First-principles data

Crystal; Symmetry; System; Theory; Result
Sr2YScNi4Zn2; C222; -; GGA-PBEsol; "density of electronic states g(E) within roughly 0.2 eV on either side of the Fermi level 0.637 states/eV per atom; arithmetic mean of the Voigt and Reuss shear moduli 26.34 GPa; modulus of elasticity (Hill average) 70.47 GPa; ν (Hill average) 0.338; longitudinal sound speed in the polycrystalline material 4.291 km/s; polycrystalline shear wave velocity 2.125 km/s"
tetragonal SrCuF4; I41/a; -; r²SCAN; "linear pressure coefficient of E_g 66.0 meV/GPa; computed band-gap deformation potential dE_g/d ln V -3.79 eV; computed rate of change of the minimum vertical gap with the natural logarithm of volume -3.71 eV; d(log moment)/d(log volume) -0.11; bulk modulus −V(∂P/∂V) 57.5 GPa"
orthorhombic NbMoB3; Cmcm; -; r²SCAN; "ω_p 5.38 eV; RMS Fermi velocity 5.72 ×10⁵ m/s; figure of merit ρ_0λ 10.5 ×10⁻¹⁶ Ω m²; lowest plasma frequency ω_p 3.62 eV; Drude plasma energy (maximum over directions) 6.28 eV; ρ × λ (best axis) 7.85 ×10⁻¹⁶ Ω m²"
α-tungsten monocarbide; -; -; r²SCAN; "plasma energy ħω_p 3.1 eV; r.m.s. band velocity at the Fermi level 0.54 ×10⁶ m/s; logarithmic average phonon frequency ω_log 43 meV; Allen–Dynes root-mean-square phonon frequency ω_2 59 meV; product λ⟨ω²⟩ of electron-phonon coupling strength and mean-square phonon energy 540 meV²; energy below which phonons contribute 50% of the EPC constant λ 67 meV"
LaNi4Pt; Cmmm; (010) surface; r²SCAN; surface energy γ 1.75 J/m^2
Sr2Np2O7; P21/m; -; r2SCAN+U; net spin moment 0.00 Bohr magnetons per atom
Cu7Au2; P-31m; -; r²SCAN; density of electronic states g(E) within roughly 0.2 eV on either side of the Fermi level 0.264 states/eV per atom
monoclinic magnesium wolframate; -; -; r2SCAN+U, scaled to measurement; Mn²⁺ emission energy (r2SCAN+U) 1.77 eV
Cd3Te2Se; Cc; Se vacancy, in the growth that favours it most; r2SCAN+rVV10 with HSE06 band edges; "energy of formation for net charge +2 with the electron chemical potential at the VBM 0.19 eV; energy of formation for net charge 0 with the electron chemical potential at the VBM 1.59 eV; energy of formation for net charge -1 with the electron chemical potential at the VBM 3.22 eV; energy of formation for net charge -2 with the electron chemical potential at the VBM 4.74 eV"
trigonal Mg5O(OH)8; P-3m1; -; r2SCAN+rVV10; "energy above hull (E_hull) 10 meV atom⁻¹; cohesive energy (E_coh) 4.43 eV per atom; density ρ 2.58 g/cm^3"
TlCaZnBr5; C2/c; -; r2SCAN+rVV10; "minimum zinc–bromine bond distance d_min 2.41 Å; minimum calcium–bromine bond distance d_min 2.76 Å; minimum thallium–bromine bond distance d_min 3.18 Å"
monoclinic Ho4Ni11In20; C2/m; -; r²SCAN; "Ho 5d contribution to N(E_F) in states per eV per Ho atom 0.50; Ni 3d contribution to N(E_F) in states per eV per Ni atom 0.49; In 5s contribution to N(E_F) in states per eV per In atom 0.037; In 5p contribution to N(E_F) in states per eV per In atom 0.22"